Computed values

When SrLuAgSe<sub>3</sub> in Cmcm is calculated with BEEF-vdW, the hole effective mass (harmonic mean over directions) is 0.428 m_e.
We ran r2SCAN+rVV10 on RbAgC<sub>2</sub> in P4<sub>2</sub>/mmc (remark: doubtful: it relaxed to a cell whose proportions differ from the given one's by over 8%) and found that its hole effective mass (harmonic mean over directions) is 2.125 m_e.
We ran PBEsol on MgAs2 in I4122 and found that its hole effective mass (harmonic mean over directions) is 0.243 m_e, its isotropic shear modulus μ (Hill approximation) is 16.39 GPa, its VRH-averaged elastic modulus E is 43.42 GPa, its C11 is 46.49 GPa, its C12 is 37.32 GPa and its C13 is 31.58 GPa.
We ran MVS on Ca2LaLuCu2Se6 in Pm (remark: doubtful) and found that its hole effective mass (harmonic mean over directions) is 1.060 m_e.
We ran r2SCAN on Al<sub>2</sub>SSe<sub>2</sub> in I4<sub>1</sub>md (-1.2% [110] uniaxial strain) and found that its hole effective mass (harmonic mean over directions) is 0.556 m_e, its total energy per atom referenced to zero strain is 0.175 meV atom⁻¹ and its σ (uniaxial, tension positive) is -0.156 GPa.
We ran PBEsol on CuMgZnAlTe<sub>4</sub> in I-4 and found that its hole effective mass (harmonic mean over directions) is 0.312 m_e, its isotropic shear modulus μ (Hill approximation) is 19.85 GPa, its VRH-averaged elastic modulus E is 52.49 GPa, its ω<sub>max</sub>(Γ) of the simulation cell is 298.6 cm^-1, its alloy formation enthalpy from the I-42m parent compounds CuZn<sub>2</sub>AlTe<sub>4</sub> and CuMg<sub>2</sub>AlTe<sub>4</sub> is 2.865 meV atom⁻¹ and its VRH Poisson's ratio is 0.322.
We ran PBEsol+D3(BJ) on MgSiS<sub>3</sub> in R-3 and found that its hole effective mass (harmonic mean over directions) is 0.656 m_e.
When CBr<sub>3</sub>F<sub>3</sub>Ge in C2/m (P = 2 GPa) is calculated with rVV10, the hole effective mass (harmonic mean over directions) is 1.617 m_e.